First-principles data

Crystal & Symmetry & Functional & Remark & Result \\
\hline
ZnCd$_{2}$STe$_{2}$ & I$\bar{4}$m2, tetragonal & PBEsol & - & volume of the unit cell (12 atoms) 345.7 Å³ \\
Zn$_{4}$BiTeSBr & I$\bar{4}$m2, tetragonal & HSE06 & - & volume of the unit cell (16 atoms) 379.8 Å³ \\
MgLaAg2 & Fm-3m & LAK & - & volume of the unit cell 406.4 Å³; number of formula units Z 4 \\
WMoN$_{2}$ & P3m1, trigonal & PBE & - & volume of the unit cell 47.40 Å³; number of formula units Z 1; volume per atom 11.85 Å³ \\
scandium aluminate (ScAlO$_{3}$) & R32, rhombohedral & r2SCAN & - & volume of the unit cell (hexagonal axes, Z = 6) 301.9 Å³ \\
BaAuTeF & P4/nmm, tetragonal & PBE+D3(BJ) & - & volume of the unit cell 191.8 Å³; number of formula units Z 2 \\
indium niobate (InNbO$_{4}$) & F$\bar{4}$3m, cubic & HSE06 & - & volume of the unit cell 699.3 Å³; number of atoms in the cell 24 \\
Na$_{6}$Mn$_{2}$C$_{2}$AsPO$_{14}$ & Pm, monoclinic & PBEsol & - & volume of the unit cell (Z = 1) 319.2 Å³; volume per atom 12.28 Å³ \\
Li$_{2}$RaGeTe$_{4}$ & I$\bar{4}$2m, tetragonal & PBEsol & - & volume of the unit cell 512.3 Å³; number of formula units Z 2 \\
ZrRu$_{3}$Si$_{2}$ & P6/mmm, hexagonal & BEEF-vdW & - & volume of the unit cell 93.26 Å³; number of atoms in the cell 6; volume per atom 15.54 Å³ \\
Rh8CuNi & P4/mmm & r2SCAN+rVV10 & - & volume of the unit cell 131.6 Å³; number of atoms in the cell 10 \\
Cu$_{5}$Hg$_{2}$Al & Fmmm, orthorhombic & PET-OMAD-S (machine-learned potential) & doubtful & volume of the unit cell 442.7 Å³; number of atoms in the cell 32 \\
ScNiP & F$\bar{4}$3m, cubic & MACE-MPA-0 (machine-learned potential) & - & volume of the unit cell 180.2 Å³; number of atoms in the cell 12; volume per atom 15.02 Å³ \\
TaWS$_{3}$Te & P3m1, trigonal & PBE+D3(BJ) & - & volume of the unit cell (6 atoms) 117.4 Å³ \\
B2 RhIn & - & MS-B86bl & - & volume of the unit cell 32.92 Å³; number of formula units Z 1; volume per atom 16.46 Å³ \\
CdGa$_{2}$Br$_{6}$ & C2/c, monoclinic & r2SCAN+rVV10 & - & volume of the unit cell 1097 Å³; number of formula units Z 4 \\
FeRh2S4 & P-1 & PBEsol & - & volume of the unit cell 102.5 Å³; number of formula units Z 1 \\
MgPb3S2Se2 & R3m & PBEsol & - & volume of the unit cell (hexagonal axes) 599.9 Å³; number of atoms in the cell 24 \\
GeSiO$_{4}$ & P$\bar{4}$2$_{1}$m, tetragonal & SevenNet-l3i5 (machine-learned potential) & - & volume of the unit cell 105.6 Å³; number of atoms in the cell 12 \\
HfZr$_{3}$O$_{8}$ & I$\bar{4}$2m, tetragonal & SevenNet-l3i5 (machine-learned potential) & - & volume of the unit cell (24 atoms) 279.3 Å³ \\
Sr6IrBi2 & P-62m & r2SCAN+rVV10 & - & volume of the unit cell 317.5 Å³; number of atoms in the cell 9 \\
HfMoN & P4/nmm, tetragonal & r2SCAN & - & volume of the unit cell 78.84 Å³; number of atoms in the cell 6 \\
ReSeTe & P$\bar{6}$m2, hexagonal & rev-vdW-DF2 & - & volume of the unit cell 136.7 Å³; number of formula units Z 2; volume per atom 22.78 Å³ \\
inverse perovskite Ca$_{3}$PbO & - & PBEsol & - & volume of the unit cell (Z = 1) 110.5 Å³ \\